{"formula": "Ba2IrO3", "sg": "Immm", "xc": "DFT (r2SCAN)", "remark": "metallic, and in good metals electrons carry most of the heat", "electronic thermal conductivity from the Wiedemann–Franz law at 300 K [W/(m K)]": 61, "B/G": 2.11, "longitudinal elastic wave velocity (vl) [km/s]": 4.67, "shear-wave speed cs [km/s]": 2.52, "average sound velocity [km/s]": 2.81, "ΘD [K]": 323, "minimum lattice thermal conductivity [W/(m K)]": 0.80}
{"formula": "Hf2TiO6", "sg": "P42/mnm", "case": "at 600 K", "xc": "DFT (r2SCAN)", "κph [W/(m K)]": 3.5, "lattice thermal conductivity κ_pure of isotopically pure material [W/(m K)]": 3.6, "κ_lat (grain size 100 nm) [W/(m K)]": 3.1, "thermal diffusivity due to phonons [mm²/s]": 1.1, "CV/V [MJ/(m³ K)]": 3.25, "anharmonic phonon linewidth as a percentage of phonon frequency (weighted by heat capacity)": 7.5}
{"formula": "Zr3RhIrIn3", "sg": "P-6", "xc": "DFT (r2SCAN)", "calculated band gap with SOC [eV]": 0.00}
{"formula": "Mn2SnF6", "sg": "P-31m", "xc": "r2SCAN+U", "heat of formation [eV atom⁻¹]": -2.7}